{"formula": "C10H22O2Sn", "sg": "P-1", "xc": "r²SCAN+SOC", "valence spin splitting [meV]": 0.00, "valence spin splitting coefficient α [eV Å]": 0.00, "conduction spin splitting [meV]": 0.00, "conduction spin splitting coefficient α [eV Å]": 0.00}
{"formula": "Xe", "sg": "Im-3m", "xc": "rVV10", "electron effective mass [m_e]": 0.36}
{"formula": "delafossite PdCoO2", "case": "uniaxial strain ε = +0.5% along [0001]", "xc": "LAK", "density of states within about 0.2 eV of the Fermi level [states/eV per atom]": 0.126}
{"formula": "ZnInMoF6", "sg": "P312", "xc": "r²SCAN+U", "energy above hull [meV/atom]": 63, "density [g/cm³]": 4.20}
{"formula": "Pd2Si", "sg": "Pnma", "xc": "r2SCAN", "bulk modulus [GPa]": 185}
{"formula": "La2YAgS5", "sg": "Cmc2_1", "case": "at T = 300 K", "xc": "r2SCAN", "lattice thermal conductivity within one 100 nm grain (a) [W/(m K)]": 1.1, "lattice thermal conductivity within one 100 nm grain (b) [W/(m K)]": 0.52, "lattice thermal conductivity within one 100 nm grain (c) [W/(m K)]": 0.52}
{"formula": "WRe4Al4", "sg": "I4/mmm", "xc": "r²SCAN, at 300 K with vibrations", "volume at 300 K with vibrations by r2SCAN [Å³ per atom]": 14.49}
{"formula": "Na3La2US6", "sg": "C2/m", "xc": "r²SCAN shifted to the HSE06 gap", "refractive index at 589 nm (at 47° from a)": 1.78, "refractive index at 589 nm (at 22° from b)": 2.14, "refractive index at 589 nm (at 41° from c)": 2.22}
{"formula": "BaMgAu2", "sg": "R-3m", "xc": "BEEF-vdW", "density of states within about 0.2 eV of the Fermi level [states/eV per atom]": 0.490, "mean Fermi velocity [10⁵ m/s]": 6.201}
{"formula": "Sc2PdCu", "sg": "Fm-3m", "case": "Pd(Sc)⁰, 32-atom cell, μi = μi(pure element)", "xc": "MACE-MPA-0 (machine-learned potential)", "formation energy [eV]": 0.24}
{"formula": "NiMn(OH)2Cl2", "sg": "P3m1", "xc": "r²SCAN+U+rVV10 shifted to the HSE06 gap", "onset of direct absorption at 1 per μm [eV]": 4.03, "calculated onset above band gap [eV]": 0.40, "onset of direct absorption at 10 per μm [eV]": 5.54, "direct absorption at 589 nm [per μm]": 0.00, "efficiency of an ideal solar cell 0.5 μm thick by direct absorption [%]": 0.1}
{"formula": "LiTlSnBr6", "sg": "P-31c", "xc": "r²SCAN+rVV10", "field gradient Vzz (Li) [×10²¹ V/m²]": 0.008, "field gradient's asymmetry (Li)": 0.00, "quadrupole coupling size (Li) [MHz]": 0.0075, "highest NQR line (Li) [MHz]": 0.0037, "field gradient Vzz (Tl) [×10²¹ V/m²]": -4.05, "field gradient's asymmetry (Tl)": 0.00}